First-principles data

According to DFT-r2SCAN, PbBeZn2Se4 (P3m1, #156) has a directionally averaged hole effective mass (harmonic mean) of 0.446 m0. At the DFT-r2SCAN level, Ca2CoAgN (P4/mmm, #123) shows a Curie–Weiss θ of -580 K and a bandwidth of spin-wave excitations of 499 meV. At the DFT-r2SCAN level, La2PtSn3 (Pmm2) shows an interband ε2 at 3 eV of 13 and an interband ε2 at 5 eV of 8.7. At the DFT-r2SCAN level, Cd4Al6MoO16 (I-43m) shows a B0 of 93 GPa.